Computed values

MAX-phase Nb₂GaC, gallium-site iron, dopant: Fe, 25% / PBEsol / cell parameter a: 3.094 Å / c-axis lattice parameter: 13.37 Å / mean distance between the dopant and its 12 nearest neighbours: 2.861 Å / volume change per atom: -2.273 %
SnO₂–In₂O₃–ZnO–ZrO₂ glass (41.9 mol% SnO₂, 16.3 mol% In₂O₃, 20.9 mol% ZnO, 20.9 mol% ZrO₂) / r²SCAN+rVV10 (remark: a learned potential made the glass) / dielectric constant (electronic part): 4.38 / static dielectric constant κ: 16.4
CuInTeS (space group R3m) / r²SCAN+rVV10 / E_f: -0.38 eV atom⁻¹
triclinic FeTi₄(PO₄)₆ (space group P1̄) / r²SCAN+U / phonon free energy at 50 K: 93 meV/atom / phonon free energy at 100 K: 92 meV/atom / phonon free energy at 200 K: 85 meV/atom / phonon free energy at 298 K: 72 meV/atom / phonon free energy at 600 K: 2 meV/atom / phonon free energy at 1000 K: -143 meV/atom